Simulation summary

hexagonal Ba2SiO4 in P6_3
functional: HSE
computed Eg (direct): 5.99 eV

BiZn6IO12 in R-3
functional: HSE
computed Eg (direct): 2.71 eV
computed band-gap energy (incl. SOC): 2.58 eV

monoclinic C5H4CuNS in C2/c
functional: HSE
computed Eg (direct): 2.82 eV
computed band-gap energy (incl. SOC): 2.78 eV

monoclinic Na2MnZr2Te6 in C2/m
functional: HSE
computed Eg (direct): 0.83 eV

Na3Y2MnO6 in C2/m
functional: HSE
computed Eg (direct): 2.55 eV

monoclinic C11H10N2O2 in Cc
functional: HSE
computed Eg (direct): 4.24 eV
computed band-gap energy (incl. SOC): 4.18 eV

tetragonal LiOH in P4/nmm
functional: HSEsol
computed Eg (direct): 5.91 eV

triclinic Li2La3AmSb2O12 in P1
functional: HSE
computed Eg (direct): 3.49 eV

orthorhombic ZnMoO2F4 in Pmn2_1
functional: HSE
computed Eg (direct): 1.56 eV
computed band-gap energy (incl. SOC): 1.37 eV

RbK2PaF8 in I-4m2
functional: r²SCAN
computed Eg (direct): 5.06 eV
computed band-gap energy (incl. SOC): 4.82 eV

orthorhombic LaMg2NbN4 in Pmn2_1
functional: HSE
computed Eg (direct): 3.75 eV
computed band-gap energy (incl. SOC): 3.49 eV

monoclinic Tm9Cr3Sb4O28 in P2
functional: r2SCAN+U
remark: 4f levels left out
computed Eg (direct): 2.81 eV